Calculations on the point defect Arᵢ in t-zirconium(IV) oxide with HSE06 (remark: further charges may be stable) yield a transition level above valence band (+4/+2) of 1.67 eV, a transition level below conduction band (+4/+2) of 4.05 eV, a transition level above valence band (+2/0) of 2.21 eV, a transition level below conduction band (+2/0) of 3.51 eV, a transition level above valence band (0/-1) of 5.35 eV and a transition level below conduction band (0/-1) of 0.37 eV.

With r2SCAN, we obtain for NiCu2Al3 (space group P4/mmm) a mean Bader charge (Ni) of -2.00 e, a mean Bader charge (Cu) of -1.47 e and a mean Bader charge (Al) of 1.64 e.

With r2SCAN+rVV10 with HSE06 band edges, we obtain for In on Cd's site in CdAlSbS (space group R3m) (in the growth that favours it most) (remark: further charges may be stable) a formation energy with Fermi level in mid gap of 0.75 eV.

Calculations on Tb₂TeS₂ (space group Immm) with r2SCAN+rVV10 shifted to the HSE06 gap yield a refractive index at long wavelengths of 2.51, an electronic permittivity of 6.29, a refractive index at 589 nm of 2.75, a birefringence at long wavelengths of 0.271, a birefringence at 589 nm of 0.418 and an onset of direct absorption at 1 per μm of 2.88 eV.